DFT results

Crystal & Symmetry & Theory & Unit-cell volume [Å³] & Number of atoms in the cell \\
\hline
Zn3S2Te & #119 & HSE06 & 272.9 & 12 \\